First-principles data

At the r²SCAN level, orthorhombic LaIrZn2Al [#44] shows a field gradient Vzz (La) of 10.6 ×10²¹ V/m², a field gradient's asymmetry (La) of 0.28, a quadrupole coupling size (La) of 52.7 MHz, a highest NQR line (La) of 11.2 MHz, a field gradient Vzz (Al) of 2.27 ×10²¹ V/m² and a field gradient's asymmetry (Al) of 0.17.
At the r2SCAN+U level, monoclinic Cs2SrPuO4 [#10] shows a field gradient Vzz (Sr) of 11.3 ×10²¹ V/m², a field gradient's asymmetry (Sr) of 0.51, a quadrupole coupling size (Sr) of 83.0 MHz and a highest NQR line (Sr) of 13.5 MHz.
According to r²SCAN, rhombohedral BiTiS2 [#166] has a field gradient Vzz (Bi) of 67.5 ×10²¹ V/m², a field gradient's asymmetry (Bi) of 0.00, a quadrupole coupling size (Bi) of 688 MHz, a highest NQR line (Bi) of 115 MHz, a field gradient Vzz (Ti) of -2.82 ×10²¹ V/m² and a field gradient's asymmetry (Ti) of 0.00.
At the r²SCAN level, monoclinic CuInZrS3 [#11] shows a field gradient Vzz (Cu) of 2.11 ×10²¹ V/m², a field gradient's asymmetry (Cu) of 0.20, a quadrupole coupling size (Cu) of 11.2 MHz, a highest NQR line (Cu) of 5.65 MHz, a field gradient Vzz (In) of 2.00 ×10²¹ V/m² and a field gradient's asymmetry (In) of 0.94.
At the r2SCAN+rVV10 level, monoclinic Ba2InNpS6 [#14] shows a field gradient Vzz (Ba) of -4.09 ×10²¹ V/m², a field gradient's asymmetry (Ba) of 0.85, a quadrupole coupling size (Ba) of 23.4 MHz, a highest NQR line (Ba) of 13.0 MHz, a field gradient Vzz (In) of 1.92 ×10²¹ V/m² and a field gradient's asymmetry (In) of 0.36.
At the r²SCAN level, tetragonal Mg4CdIn3 [#123] shows a field gradient Vzz (Cd) of -1.38 ×10²¹ V/m² and a field gradient's asymmetry (Cd) of 0.00.
According to r²SCAN, orthorhombic Ca2CuHfSe5 [#36] has a field gradient Vzz (Cu) of -2.61 ×10²¹ V/m², a field gradient's asymmetry (Cu) of 0.72, a quadrupole coupling size (Cu) of 13.9 MHz, a highest NQR line (Cu) of 7.50 MHz, a field gradient Vzz (Hf) of -8.24 ×10²¹ V/m² and a field gradient's asymmetry (Hf) of 0.09.
At the r2SCAN+U level, monoclinic Ca2Mn3O8 [#12] shows a field gradient Vzz (Ca) of -3.80 ×10²¹ V/m², a field gradient's asymmetry (Ca) of 0.09, a quadrupole coupling size (Ca) of 3.75 MHz and a highest NQR line (Ca) of 0.803 MHz.
According to r²SCAN, orthorhombic Y2AgGa3 [#69] has a field gradient Vzz (Ag) of 13.1 ×10²¹ V/m² and a field gradient's asymmetry (Ag) of 0.03.
According to r²SCAN, monoclinic Y2AlSi [#11] has a field gradient Vzz (Al) of 1.64 ×10²¹ V/m², a field gradient's asymmetry (Al) of 0.82, a quadrupole coupling size (Al) of 5.82 MHz, a highest NQR line (Al) of 1.59 MHz, a field gradient Vzz (Si) of -0.56 ×10²¹ V/m² and a field gradient's asymmetry (Si) of 0.70.
At the r2SCAN+U level, monoclinic K2TlPuF6 [#14] shows a field gradient Vzz (K) of -1.84 ×10²¹ V/m², a field gradient's asymmetry (K) of 0.92, a quadrupole coupling size (K) of 2.69 MHz, a highest NQR line (K) of 1.52 MHz, a field gradient Vzz (Tl) of -9.23 ×10²¹ V/m² and a field gradient's asymmetry (Tl) of 0.58.
According to r2SCAN+rVV10, C15H11NO2 [P21] has a field gradient Vzz (N) of -7.63 ×10²¹ V/m², a field gradient's asymmetry (N) of 0.13, a quadrupole coupling size (N) of 3.77 MHz and a highest NQR line (N) of 2.96 MHz.
According to r²SCAN, monoclinic HgCdF5 [#15] has a field gradient Vzz (Cd) of -6.16 ×10²¹ V/m² and a field gradient's asymmetry (Cd) of 0.94.
At the r2SCAN+rVV10 level, triclinic C14H9ClF2O2S [#2] shows a field gradient Vzz (S) of -1.23 ×10²¹ V/m², a field gradient's asymmetry (S) of 0.15, a quadrupole coupling size (S) of 2.07 MHz, a highest NQR line (S) of 1.04 MHz, a field gradient Vzz (Cl) of 35.0 ×10²¹ V/m² and a field gradient's asymmetry (Cl) of 0.12.
At the r²SCAN level, tetragonal MoMnGe [#139] shows a field gradient Vzz (Mo) of -8.98 ×10²¹ V/m², a field gradient's asymmetry (Mo) of 0.00, a quadrupole coupling size (Mo) of 4.78 MHz, a highest NQR line (Mo) of 1.43 MHz, a field gradient Vzz (Mn) of -4.00 ×10²¹ V/m² and a field gradient's asymmetry (Mn) of 0.86.
At the r²SCAN level, triclinic CaBi6O4(AsO4)4 [#2] shows a field gradient Vzz (Ca) of 3.66 ×10²¹ V/m², a field gradient's asymmetry (Ca) of 0.60, a quadrupole coupling size (Ca) of 3.61 MHz and a highest NQR line (Ca) of 0.745 MHz.
According to r2SCAN+rVV10, tetragonal KIrP [#129] has a field gradient Vzz (K) of -1.37 ×10²¹ V/m², a field gradient's asymmetry (K) of 0.00, a quadrupole coupling size (K) of 2.00 MHz, a highest NQR line (K) of 1.00 MHz, a field gradient Vzz (P) of -3.68 ×10²¹ V/m² and a field gradient's asymmetry (P) of 0.00.
At the r²SCAN level, hexagonal BaAg2Al3 [#191] shows a field gradient Vzz (Ba) of 5.45 ×10²¹ V/m², a field gradient's asymmetry (Ba) of 0.00, a quadrupole coupling size (Ba) of 31.1 MHz, a highest NQR line (Ba) of 15.6 MHz, a field gradient Vzz (Ag) of -6.13 ×10²¹ V/m² and a field gradient's asymmetry (Ag) of 0.00.
At the r2SCAN+U level, double perovskite Tb2NiMnO6 shows a field gradient Vzz (Ni) of -1.60 ×10²¹ V/m², a field gradient's asymmetry (Ni) of 0.60, a quadrupole coupling size (Ni) of 6.28 MHz, a highest NQR line (Ni) of 3.32 MHz, a field gradient Vzz (Mn) of 1.24 ×10²¹ V/m² and a field gradient's asymmetry (Mn) of 0.51.
According to r²SCAN, rhombohedral Ba3Al(BO3)3 [#148] has a field gradient Vzz (Ba) of -12.3 ×10²¹ V/m², a field gradient's asymmetry (Ba) of 0.54, a quadrupole coupling size (Ba) of 70.1 MHz, a highest NQR line (Ba) of 36.7 MHz, a field gradient Vzz (B) of 2.75 ×10²¹ V/m² and a field gradient's asymmetry (B) of 0.09.
According to r²SCAN, orthorhombic La2Cu3In [#69] has a field gradient Vzz (In) of 5.47 ×10²¹ V/m², a field gradient's asymmetry (In) of 0.77, a quadrupole coupling size (In) of 102 MHz and a highest NQR line (In) of 16.2 MHz.
At the r2SCAN+rVV10 level, monoclinic Tl4TeBrF [#11] shows a field gradient Vzz (F) of -1.58 ×10²¹ V/m² and a field gradient's asymmetry (F) of 0.03.
At the r²SCAN level, tetragonal LaFe2SiP [#107] shows a field gradient Vzz (La) of -6.67 ×10²¹ V/m², a field gradient's asymmetry (La) of 0.05, a quadrupole coupling size (La) of 33.2 MHz, a highest NQR line (La) of 7.12 MHz, a field gradient Vzz (Fe) of 0.59 ×10²¹ V/m² and a field gradient's asymmetry (Fe) of 0.92.
According to r2SCAN+rVV10, CsMgBiPo3 [P21/m] has a field gradient Vzz (Cs) of -3.09 ×10²¹ V/m², a field gradient's asymmetry (Cs) of 0.45, a quadrupole coupling size (Cs) of 0.256 MHz, a highest NQR line (Cs) of 0.054 MHz, a field gradient Vzz (Mg) of -0.44 ×10²¹ V/m² and a field gradient's asymmetry (Mg) of 0.48.